Computed values

With r2SCAN, we obtain for intermetallic BaAg in #62 an Eliashberg coupling constant λ of 0.30, a proportion of the total e-ph coupling strength λ carried by the three lowest-lying branches of 23 %, a SC transition temperature (Tc) of 0.00 K, an anisotropic superconducting transition temperature of 0.00 K, a Sommerfeld constant γ including the electron-phonon factor (1 + λ) of 4.1 mJ/(K² mol of formula units) and a DOS at EF summed over both spin channels of 0.67 per eV per atom.
Calculations on the Cd2SeTe(110)/Pt interface with r²SCAN with HSE06 band edges (remark: this method failed a lab check: a barrier's change between two contacts on one III–V crystal; this method failed a lab check: a barrier's change between two nitrides or other such compounds on Si or Ge) yield an n-type Schottky barrier height of -0.12 eV and a p-type Schottky barrier height of 1.22 eV.
Calculations on HfN on InAlAs2(110) with r2SCAN yield an interfacial energy per unit area (γ_int) of 1.33 J/m².
With r2SCAN, we obtain for Sr3GaRhO6 in R-3c an electron effective mass in the ab plane of 0.62 m_0 and an effective mass of electrons along the crystallographic c axis of 0.44 m_0.